Be₂GeSiAs₄ (I4̄, #82) / SevenNet-l3i5 (machine-learned potential) / volume of the conventional unit cell: 317.1 Å³ / number of atoms in the cell: 16
MgB₂SiN₄ (I4̄2m, #121) / MACE-MPA-0 (machine-learned potential) / unit cell volume (16 atoms): 132.0 Å³ / volume per atom: 8.249 Å³
ZrSn (P4/mmm) / LDA / cell volume: 42.12 Å³ / number of formula units Z: 1
Mg2SSe (P-4m2) / PET-MAD-S 1.6+D3(BJ) (machine-learned potential) / cell volume: 96.35 Å³ / number of formula units Z: 1
AuAsTe (Cm, #8) / r2SCAN+rVV10 / unit cell volume (6 atoms): 146.7 Å³
Mg₃InO (Pm3̄m, #221) / mBEEF / volume of the unit cell: 81.92 Å³ / number of formula units Z: 1
NaBaZrSbO₆ (P4₂/mmc, #131) / r2SCAN / conventional cell volume: 270.2 Å³ / number of formula units Z: 2
Be₂AuGaSe₄ (I4̄2m, #121) / PBEsol / unit-cell volume (Z = 2): 324.0 Å³